According to DFT (r2SCAN), Cu2Ga2SeS3 (No. 5) has an EFG tensor eigenvalue Vzz for Cu of 1.61 ×10²¹ V/m², a η of the EFG at Cu of 0.31, a Cu quadrupolar coupling magnitude of 8.56 MHz, a highest ν_NQR(Cu) of 4.35 MHz, an EFG tensor eigenvalue Vzz for Ga of -0.45 ×10²¹ V/m² and a η of the EFG at Ga of 0.74.
According to DFT (r2SCAN), Cu6InAl6 (Immm) has an EFG tensor eigenvalue Vzz for In of -0.71 ×10²¹ V/m², a η of the EFG at In of 0.17, an In quadrupolar coupling magnitude of 13.3 MHz and a highest ν_NQR(In) of 2.21 MHz.
According to r2SCAN+rVV10, RbCuHg2I6 (No. 1) has an EFG tensor eigenvalue Vzz for Rb of -0.67 ×10²¹ V/m², a η of the EFG at Rb of 0.95, a Rb quadrupolar coupling magnitude of 2.16 MHz, a highest ν_NQR(Rb) of 1.23 MHz, an EFG tensor eigenvalue Vzz for Cu of 1.81 ×10²¹ V/m² and a η of the EFG at Cu of 0.66.
According to DFT (r2SCAN), SrHfAs2 (R-3m) has an EFG tensor eigenvalue Vzz for Sr of -1.63 ×10²¹ V/m², a η of the EFG at Sr of 0.00, a Sr quadrupolar coupling magnitude of 12.0 MHz, a highest ν_NQR(Sr) of 2.00 MHz, an EFG tensor eigenvalue Vzz for Hf of -3.86 ×10²¹ V/m² and a η of the EFG at Hf of 0.00.
At the DFT (r2SCAN) level, LiPt3B (No. 189) shows an EFG tensor eigenvalue Vzz for Li of 0.13 ×10²¹ V/m², a η of the EFG at Li of 0.02, a Li quadrupolar coupling magnitude of 0.125 MHz and a highest ν_NQR(Li) of 0.063 MHz.
At the DFT (r2SCAN) level, Sc2MnZn6 (No. 164) shows an EFG tensor eigenvalue Vzz for Sc of 2.03 ×10²¹ V/m², a η of the EFG at Sc of 0.00, a Sc quadrupolar coupling magnitude of 10.8 MHz, a highest ν_NQR(Sc) of 2.31 MHz, an EFG tensor eigenvalue Vzz for Mn of 0.56 ×10²¹ V/m² and a η of the EFG at Mn of 0.00.
At the DFT (r2SCAN) level, BaCa2LaRh (No. 123) shows an EFG tensor eigenvalue Vzz for Ba of -0.21 ×10²¹ V/m², a η of the EFG at Ba of 0.00, a Ba quadrupolar coupling magnitude of 1.22 MHz, a highest ν_NQR(Ba) of 0.609 MHz, an EFG tensor eigenvalue Vzz for Ca of -5.15 ×10²¹ V/m² and a η of the EFG at Ca of 0.07.
At the DFT (r2SCAN) level, Sr2Rh2P (No. 15) shows an EFG tensor eigenvalue Vzz for P of -1.70 ×10²¹ V/m² and a η of the EFG at P of 0.15.
According to DFT (r2SCAN), Pd2ZnAl8 (No. 12) has an EFG tensor eigenvalue Vzz for Pd of -3.14 ×10²¹ V/m², a η of the EFG at Pd of 0.29, a Pd quadrupolar coupling magnitude of 50.0 MHz, a highest ν_NQR(Pd) of 14.8 MHz, an EFG tensor eigenvalue Vzz for Zn of -2.80 ×10²¹ V/m² and a η of the EFG at Zn of 0.28.
According to DFT (r2SCAN), Ca2CoIr3 (R-3m) has an EFG tensor eigenvalue Vzz for Ca of -0.53 ×10²¹ V/m², a η of the EFG at Ca of 0.00, a Ca quadrupolar coupling magnitude of 0.524 MHz, a highest ν_NQR(Ca) of 0.112 MHz, an EFG tensor eigenvalue Vzz for Co of -6.17 ×10²¹ V/m² and a η of the EFG at Co of 0.00.
At the DFT (r2SCAN) level, Pd2Bi (Cmcm) shows an EFG tensor eigenvalue Vzz for Bi of 5.95 ×10²¹ V/m², a η of the EFG at Bi of 0.96, a Bi quadrupolar coupling magnitude of 60.7 MHz and a highest ν_NQR(Bi) of 9.33 MHz.
According to r2SCAN+rVV10, Cs13Nb2In6As10 (No. 2) has an EFG tensor eigenvalue Vzz for Nb of -2.28 ×10²¹ V/m², a η of the EFG at Nb of 0.28, a Nb quadrupolar coupling magnitude of 17.7 MHz and a highest ν_NQR(Nb) of 2.92 MHz.